Computed values

MoIrAl₃ (I4mm) | r2SCAN meta-GGA | cell volume: 144.7 Å³ | number of formula units Z: 2 | volume per atom: 14.47 Å³
Ni₂Ga₂Sn (P3m1) | GGA-PBE | cell volume (5 atoms): 78.25 Å³
Sn₂CS₂ (I4/mmm) | r²SCAN+D3(BJ) | cell volume (Z = 2): 179.8 Å³ | volume per atom: 17.98 Å³
C₃S₂Cl₃F (P-1) | r²SCAN+D4 | cell volume: 346.7 Å³ | number of formula units Z: 2
SnCSi₄ (P2/c) | GGA-PBEsol | cell volume (12 atoms): 213.3 Å³ | volume per atom: 17.77 Å³
CsMgVF₆ (Imma) | r²SCAN+U | cell volume (Z = 4): 555.5 Å³
Cu₃Sn (P6₃/mmc) | GGA-PBEsol | cell volume: 111.1 Å³ | number of atoms in the cell: 8
ZrMoN₂ (P4/mmm) | MACE-MPA-0 (machine-learned potential) | cell volume: 45.22 Å³ | number of formula units Z: 1
PrPd3Au2 (P6/mmm) | r2SCAN meta-GGA | cell volume (6 atoms): 115.6 Å³ | volume per atom: 19.27 Å³
Gd₃YHf₃O₁₁ (P1) | r2SCAN meta-GGA | cell volume: 251.5 Å³ | number of atoms in the cell: 18
Sr₂SbVO₆ (P4/mmm) | PET-OMat-S (machine-learned potential) | cell volume: 131.6 Å³ | number of formula units Z: 1
RbSb(AsO4)2 (R-3) | r2SCAN meta-GGA | cell volume (hexagonal axes, Z = 3): 575.3 Å³